Simulation summary

Q: What does r²SCAN+rVV10 give for CsLuCdTe3 (space group Cmcm, #63)?
A: The maximum eigenvalue of the hole effective-mass tensor is 2.58 mₑ, the VB1–VB2 splitting at the VBM is 0.12 eV, the smallest splitting between the lowest and next conduction bands near the conduction band minimum is 0.26 eV and the closest approach in energy of the top valence band to the next lower band around the VBM is 0.06 eV.

Task: estimate the r²SCAN result for KFeSe2 (space group C2/c, #15).
Answer: maximum eigenvalue of the hole effective-mass tensor 5.253 mₑ and VB1–VB2 splitting at the VBM 0.43 eV

Task: estimate the r²SCAN result for Na2ZnSiSe4 (space group I-42m, #121).
Answer: maximum eigenvalue of the hole effective-mass tensor 2.54 mₑ, VB1–VB2 splitting at the VBM 0.35 eV, smallest splitting between the lowest and next conduction bands near the conduction band minimum 1.66 eV and closest approach in energy of the top valence band to the next lower band around the VBM 0.13 eV

Task: estimate the r²SCAN+rVV10 result for Na2BaSbH (space group P4/mmm).
Answer: maximum eigenvalue of the hole effective-mass tensor 2.72 mₑ, VB1–VB2 splitting at the VBM 0.00 eV, smallest splitting between the lowest and next conduction bands near the conduction band minimum 0.00 eV, closest approach in energy of the top valence band to the next lower band around the VBM 0.00 eV, absolute CBM offset between spin channels 0.00 eV and splitting between the spin-up and spin-down valence band maxima 0.00 eV

Task: estimate the r²SCAN result for Ba2ThMn2As4 (space group C2/m, #12).
Answer: maximum eigenvalue of the hole effective-mass tensor 2.18 mₑ, VB1–VB2 splitting at the VBM 0.64 eV, smallest splitting between the lowest and next conduction bands near the conduction band minimum 0.75 eV and closest approach in energy of the top valence band to the next lower band around the VBM 0.06 eV

Q: What does r²SCAN+rVV10 give for ordered InSe0.5S0.5 (space group R3m, #160)?
A: The maximum eigenvalue of the hole effective-mass tensor is 2.02 mₑ, the VB1–VB2 splitting at the VBM is 0.98 eV, the smallest splitting between the lowest and next conduction bands near the conduction band minimum is 1.77 eV, the closest approach in energy of the top valence band to the next lower band around the VBM is 0.89 eV and the max(⟨m_e*⟩, ⟨m_h*⟩) is 0.38 mₑ.

Task: estimate the a calculation of effective masses (r²SCAN on HSE06's structure, without spin-orbit coupling) result for Li2CaTa2O7 (space group I4/mmm, #139).
Answer: maximum eigenvalue of the hole effective-mass tensor 6.26 mₑ, VB1–VB2 splitting at the VBM 0.11 eV, smallest splitting between the lowest and next conduction bands near the conduction band minimum 0.12 eV and closest approach in energy of the top valence band to the next lower band around the VBM 0.00 eV

Task: estimate the r²SCAN+rVV10 result for Ta2Mo2O11 (space group R-3m, #166).
Answer: maximum eigenvalue of the hole effective-mass tensor 17.18 mₑ, VB1–VB2 splitting at the VBM 0.04 eV and n-type Fermi surface complexity factor N_v*K* 2.1